DFT results

Compound; Symmetry; Method; Remark; Net moment [μB/formula unit]
Ti₃MnN₃; P4/nmm, no. 129; DFT-r2SCAN; the magnetic order is undecided; 0.00
PtMnI₆; P312, no. 149; r2SCAN+U; -; 0.00
MoVF₆; R3̄, no. 148; r2SCAN+rVV10; -; 5.00
NaCl-type CaTe; -; DFT-r2SCAN; -; 0.00
V3Ru4Ga; Pmmm; DFT-r2SCAN; -; 1.4
Ti2FeRu2Rh3B2; Pbam; DFT-r2SCAN; the magnetic order is undecided; 4.49
RbUF6; Cmme; r2SCAN+rVV10; -; 0.00
ZnTaO3; P-1; DFT-r2SCAN; -; 0.00
Ni₄GdAs₂; P4₂/mnm, no. 136; DFT-PBEsol; other calculations of this phase find no net moment; 7.10
PaTlO₃; Pm3̄m, no. 221; DFT-PBEsol; -; 0.00
NbTe₂I₂; C2/m, no. 12; optB86b-vdW; -; 0.00
ReFeMn₂O₆; P2₁/c, no. 14; DFT-r2SCAN; -; 3.0
Ta₉S; P4/nmm, no. 129; r2SCAN+rVV10; -; 0.00
RbTi2O3N; P-1; r2SCAN+rVV10; -; 0.00
SnIF; P4/nmm, no. 129; DFT-r2SCAN; -; 0.00
CeTl₂KBr₆; P2₁/c, no. 14; r2SCAN+U; -; 1.0
Ni₆CoPt; R3̄m, no. 166; DFT-PBEsol; another spin order may be lower; 5.49
MoIrPt; Imm2; DFT-r2SCAN; -; 0.00
Sc₂YON₂; P3m1, no. 156; DFT-r2SCAN; -; 0.00
MnS; I-4m2; v2-sregTM; -; 0.00
CoPd; Pmma; MS2; -; 2.28
Pt₂CoFe₃; C2/m, no. 12; DFT-PBEsol; another spin order may be lower; 10.32
NiPtFe₄; Cmmm, no. 65; DFT-r2SCAN; another spin order may be lower; 12.30
V₃Mg₄LiO₁₂; I4̄2d, no. 122; DFT-HSE06; -; 0.00
InAg₂Ti₂; I4/mmm, no. 139; DFT-r2SCAN; -; 0.00
Al₄C₂SeS; I4̄, no. 82; DFT-r2SCAN; -; 0.00
ScKSi; P4/nmm, no. 129; DFT-r2SCAN; -; 0.00
In₂AuEu; Cmcm, no. 63; DFT-r2SCAN; the magnetic order is undecided; 7.07
V₂TiHfO₈; Imm2, no. 44; r2SCAN+D3(BJ)-ATM; another spin order may be lower; 2.00
LiNd2S3; Immm; DFT-r2SCAN; 4f moments left out; 0.00
TaAgLi₂O₄; P2/c, no. 13; DFT-r2SCAN; -; 0.00
MnV₄GeSi₂; I4/mcm, no. 140; DFT-PBE; another spin order may be lower; 1.33